Task: estimate the DFT (r2SCAN) result for Th2S3 (space group Pnma, #62).
Answer: unscreened plasma frequency 1.79 eV, Fermi velocity v_F (rms) 2.62 ×10⁵ m/s, ρλ 43.6 ×10⁻¹⁶ Ω m², minimum plasma frequency 1.32 eV, largest intraband plasma frequency 2.23 eV and ρλ product along the best axis 32.1 ×10⁻¹⁶ Ω m²

Q: What does r²SCAN+rVV10 give for Hf5Te8 (space group C2/m)?
A: The unscreened plasma frequency is 2.41 eV, the Fermi velocity v_F (rms) is 4.04 ×10⁵ m/s, the ρλ is 35.7 ×10⁻¹⁶ Ω m², the minimum plasma frequency is 1.35 eV, the largest intraband plasma frequency is 2.83 eV and the ρλ product along the best axis is 26.4 ×10⁻¹⁶ Ω m².